We ran r2SCAN+rVV10 on LiScTeSe in P3m1, no. 156 and found that its V_zz at the Li nucleus is -0.091 ×10²¹ V/m², its electric field gradient asymmetry η at the lithium nucleus is 0.00, its Li NQCC (absolute value) is 0.088 MHz, its highest-frequency Li NQR line is 0.044 MHz, its V_zz at the Sc nucleus is 0.42 ×10²¹ V/m² and its electric field gradient asymmetry η at the scandium nucleus is 0.00.
We ran r2SCAN+U on TlSn₂VF₈ in P1̄, no. 2 and found that its V_zz at the Tl nucleus is 13.1 ×10²¹ V/m², its electric field gradient asymmetry η at the thallium nucleus is 0.69, its V_zz at the Sn nucleus is -22.4 ×10²¹ V/m², its electric field gradient asymmetry η at the tin nucleus is 0.41, its V_zz at the V nucleus is -7.30 ×10²¹ V/m² and its electric field gradient asymmetry η at the vanadium nucleus is 0.20.
When Ca2N2I in C2/c is calculated with r²SCAN, the V_zz at the Ca nucleus is 2.27 ×10²¹ V/m², the electric field gradient asymmetry η at the calcium nucleus is 0.67, the Ca NQCC (absolute value) is 2.24 MHz, the highest-frequency Ca NQR line is 0.457 MHz, the V_zz at the N nucleus is -7.14 ×10²¹ V/m² and the electric field gradient asymmetry η at the nitrogen nucleus is 0.12.
We ran r²SCAN on Sr5Ga in P4/mmm and found that its V_zz at the Ga nucleus is -2.96 ×10²¹ V/m², its electric field gradient asymmetry η at the gallium nucleus is 0.00, its Ga NQCC (absolute value) is 12.3 MHz and its highest-frequency Ga NQR line is 6.13 MHz.
We ran r²SCAN on ZnVO(AsO₄) in Pnma, no. 62 and found that its V_zz at the Zn nucleus is -9.11 ×10²¹ V/m², its electric field gradient asymmetry η at the zinc nucleus is 0.01, its Zn NQCC (absolute value) is 26.9 MHz, its highest-frequency Zn NQR line is 8.06 MHz, its V_zz at the V nucleus is 8.68 ×10²¹ V/m² and its electric field gradient asymmetry η at the vanadium nucleus is 0.19.
When TlNiAtO6 in P312 is calculated with r2SCAN+U, the V_zz at the At nucleus is 4.26 ×10²¹ V/m², the electric field gradient asymmetry η at the astatine nucleus is 0.00, the V_zz at the O nucleus is 14.1 ×10²¹ V/m², the electric field gradient asymmetry η at the oxygen nucleus is 0.81, the O NQCC (absolute value) is 8.74 MHz and the highest-frequency O NQR line is 2.38 MHz.
When MnFeZn₂ in Cmmm, no. 65 is calculated with r²SCAN, the V_zz at the Zn nucleus is -3.91 ×10²¹ V/m², the electric field gradient asymmetry η at the zinc nucleus is 0.04, the Zn NQCC (absolute value) is 11.5 MHz and the highest-frequency Zn NQR line is 3.46 MHz.
When Y₄NiAu₃ in Pmm2, no. 25 is calculated with r²SCAN, the V_zz at the Ni nucleus is -2.90 ×10²¹ V/m², the electric field gradient asymmetry η at the nickel nucleus is 0.40, the Ni NQCC (absolute value) is 11.4 MHz and the highest-frequency Ni NQR line is 5.83 MHz.
When Hg₂Ni₂SF₆ in Fd3̄m, no. 227 is calculated with r2SCAN+U, the V_zz at the Ni nucleus is 0.094 ×10²¹ V/m², the Ni NQCC (absolute value) is 0.367 MHz, the highest-frequency Ni NQR line is 0.193 MHz, the V_zz at the S nucleus is 0.00 ×10²¹ V/m² and the V_zz at the F nucleus is 6.67 ×10²¹ V/m².
When Zr₂WRu₅B₂ in P4/mbm, no. 127 is calculated with r²SCAN, the V_zz at the B nucleus is 0.02 ×10²¹ V/m².
When HgInVCl₆ in C2, no. 5 is calculated with r2SCAN+U+rVV10, the V_zz at the In nucleus is 2.22 ×10²¹ V/m², the electric field gradient asymmetry η at the indium nucleus is 0.55, the In NQCC (absolute value) is 41.4 MHz, the highest-frequency In NQR line is 6.73 MHz, the V_zz at the V nucleus is 6.80 ×10²¹ V/m² and the electric field gradient asymmetry η at the vanadium nucleus is 0.85.
We ran r²SCAN on ZnSn₄ in I4/mmm, no. 139 and found that its V_zz at the Zn nucleus is 0.40 ×10²¹ V/m², its electric field gradient asymmetry η at the zinc nucleus is 0.10, its Zn NQCC (absolute value) is 1.19 MHz, its highest-frequency Zn NQR line is 0.356 MHz, its V_zz at the Sn nucleus is 1.03 ×10²¹ V/m² and its electric field gradient asymmetry η at the tin nucleus is 0.58.
We ran r2SCAN+rVV10 on Cs₂KAt₃ in P3̄m1, no. 164 and found that its V_zz at the Cs nucleus is -1.75 ×10²¹ V/m², its electric field gradient asymmetry η at the cesium nucleus is 0.00, its Cs NQCC (absolute value) is 0.145 MHz, its highest-frequency Cs NQR line is 0.031 MHz, its V_zz at the K nucleus is 0.46 ×10²¹ V/m² and its electric field gradient asymmetry η at the potassium nucleus is 0.00.
When CsAsTe2 in P21/c is calculated with r2SCAN+rVV10, the V_zz at the Cs nucleus is 3.23 ×10²¹ V/m², the electric field gradient asymmetry η at the cesium nucleus is 0.85, the Cs NQCC (absolute value) is 0.268 MHz, the highest-frequency Cs NQR line is 0.053 MHz, the V_zz at the As nucleus is -10.9 ×10²¹ V/m² and the electric field gradient asymmetry η at the arsenic nucleus is 0.76.
When BaAu₂SiSe₃S in P1, no. 1 is calculated with r2SCAN+rVV10, the V_zz at the Ba nucleus is -7.09 ×10²¹ V/m², the electric field gradient asymmetry η at the barium nucleus is 0.71, the Ba NQCC (absolute value) is 40.5 MHz, the highest-frequency Ba NQR line is 21.9 MHz, the V_zz at the Si nucleus is -0.69 ×10²¹ V/m² and the electric field gradient asymmetry η at the silicon nucleus is 0.36.
We ran r2SCAN+U+rVV10 on MnFeBr₄ in C2/m, no. 12 and found that its V_zz at the Mn nucleus is 0.26 ×10²¹ V/m², its electric field gradient asymmetry η at the manganese nucleus is 0.49, its Mn NQCC (absolute value) is 2.10 MHz, its highest-frequency Mn NQR line is 0.603 MHz, its V_zz at the Fe nucleus is 20.4 ×10²¹ V/m² and its electric field gradient asymmetry η at the iron nucleus is 0.07.
We ran r2SCAN+rVV10 on Na3Bi2Cl9 in P321 and found that its V_zz at the Bi nucleus is -7.13 ×10²¹ V/m², its electric field gradient asymmetry η at the bismuth nucleus is 0.00, its Bi NQCC (absolute value) is 72.7 MHz and its highest-frequency Bi NQR line is 12.1 MHz.
When Mg₃Ni₇B₂ in R3̄m, no. 166 is calculated with r²SCAN, the V_zz at the B nucleus is -0.79 ×10²¹ V/m², the electric field gradient asymmetry η at the boron nucleus is 0.00, the B NQCC (absolute value) is 0.771 MHz and the highest-frequency B NQR line is 0.385 MHz.
We ran r2SCAN+rVV10 on CsLiYI₅ in C2/c, no. 15 and found that its V_zz at the Cs nucleus is 6.03 ×10²¹ V/m², its electric field gradient asymmetry η at the cesium nucleus is 0.61, its Cs NQCC (absolute value) is 0.500 MHz, its highest-frequency Cs NQR line is 0.103 MHz, its V_zz at the Li nucleus is -0.028 ×10²¹ V/m² and its electric field gradient asymmetry η at the lithium nucleus is 0.39.
We ran r2SCAN+rVV10 on Na₃Cl in P4/mmm, no. 123 and found that its V_zz at the Cl nucleus is 1.70 ×10²¹ V/m², its electric field gradient asymmetry η at the chlorine nucleus is 0.00, its Cl NQCC (absolute value) is 3.36 MHz and its highest-frequency Cl NQR line is 1.68 MHz.
When NiC₈H₁₂S₄ in P1̄, no. 2 is calculated with r2SCAN+rVV10, the V_zz at the Ni nucleus is 8.32 ×10²¹ V/m², the electric field gradient asymmetry η at the nickel nucleus is 0.75, the Ni NQCC (absolute value) is 32.6 MHz and the highest-frequency Ni NQR line is 17.7 MHz.
When K2Na3LiI6 in C2/m is calculated with r2SCAN+rVV10, the V_zz at the K nucleus is 0.30 ×10²¹ V/m², the electric field gradient asymmetry η at the potassium nucleus is 0.73, the K NQCC (absolute value) is 0.436 MHz, the highest-frequency K NQR line is 0.237 MHz, the V_zz at the Li nucleus is 0.016 ×10²¹ V/m² and the electric field gradient asymmetry η at the lithium nucleus is 0.26.
We ran r2SCAN+U on K₃FeAs₂O₆ in P3̄m1, no. 164 and found that its V_zz at the Fe nucleus is 0.67 ×10²¹ V/m², its electric field gradient asymmetry η at the iron nucleus is 0.06, its V_zz at the As nucleus is -22.5 ×10²¹ V/m², its electric field gradient asymmetry η at the arsenic nucleus is 0.01, its As NQCC (absolute value) is 169 MHz and its highest-frequency As NQR line is 84.6 MHz.
We ran r²SCAN on NdNi2In in Pmma and found that its V_zz at the In nucleus is 5.83 ×10²¹ V/m², its electric field gradient asymmetry η at the indium nucleus is 0.06, its In NQCC (absolute value) is 109 MHz and its highest-frequency In NQR line is 18.1 MHz.
We ran r2SCAN+rVV10 on NH4LiPO3F in P21/c and found that its V_zz at the Li nucleus is -0.044 ×10²¹ V/m², its electric field gradient asymmetry η at the lithium nucleus is 0.90, its Li NQCC (absolute value) is 0.043 MHz, its highest-frequency Li NQR line is 0.024 MHz, its V_zz at the P nucleus is 8.16 ×10²¹ V/m² and its electric field gradient asymmetry η at the phosphorus nucleus is 0.13.
We ran r2SCAN+rVV10 on Ca4Bi2S in I41/acd and found that its V_zz at the Bi nucleus is -25.7 ×10²¹ V/m², its electric field gradient asymmetry η at the bismuth nucleus is 0.67, its Bi NQCC (absolute value) is 262 MHz, its highest-frequency Bi NQR line is 42.0 MHz, its V_zz at the S nucleus is 4.11 ×10²¹ V/m² and its electric field gradient asymmetry η at the sulfur nucleus is 0.00.
When Sc₃RuPd₂ in P4/mmm, no. 123 is calculated with r²SCAN, the V_zz at the Ru nucleus is 5.75 ×10²¹ V/m², the electric field gradient asymmetry η at the ruthenium nucleus is 0.00, the Ru NQCC (absolute value) is 64.0 MHz, the highest-frequency Ru NQR line is 19.2 MHz, the V_zz at the Pd nucleus is -3.00 ×10²¹ V/m² and the electric field gradient asymmetry η at the palladium nucleus is 0.00.
We ran r²SCAN on MnCo2Pt9 in P4/mmm and found that its V_zz at the Mn nucleus is -0.20 ×10²¹ V/m², its electric field gradient asymmetry η at the manganese nucleus is 0.00, its Mn NQCC (absolute value) is 1.56 MHz, its highest-frequency Mn NQR line is 0.469 MHz, its V_zz at the Co nucleus is 0.28 ×10²¹ V/m² and its electric field gradient asymmetry η at the cobalt nucleus is 0.00.
We ran r2SCAN+rVV10 on KPb₂InBr₆ in R3, no. 146 and found that its V_zz at the K nucleus is 0.83 ×10²¹ V/m², its electric field gradient asymmetry η at the potassium nucleus is 0.00, its K NQCC (absolute value) is 1.21 MHz, its highest-frequency K NQR line is 0.604 MHz, its V_zz at the In nucleus is 0.84 ×10²¹ V/m² and its electric field gradient asymmetry η at the indium nucleus is 0.00.
We ran r²SCAN on Nb₄WIr₅ in P4/mmm, no. 123 and found that its V_zz at the W nucleus is 7.29 ×10²¹ V/m² and its electric field gradient asymmetry η at the tungsten nucleus is 0.00.
We ran r²SCAN on Mg₂HfAu₃ in P4/mmm, no. 123 and found that its V_zz at the Mg nucleus is 0.05 ×10²¹ V/m², its electric field gradient asymmetry η at the magnesium nucleus is 0.00, its Mg NQCC (absolute value) is 0.264 MHz, its highest-frequency Mg NQR line is 0.079 MHz and its electric field gradient asymmetry η at the hafnium nucleus is 0.00.
When SrRhCuGe2 in I-4m2 is calculated with r²SCAN, the V_zz at the Sr nucleus is -1.83 ×10²¹ V/m², the electric field gradient asymmetry η at the strontium nucleus is 0.00, the Sr NQCC (absolute value) is 13.5 MHz, the highest-frequency Sr NQR line is 2.24 MHz, the V_zz at the Rh nucleus is -2.15 ×10²¹ V/m² and the electric field gradient asymmetry η at the rhodium nucleus is 0.00.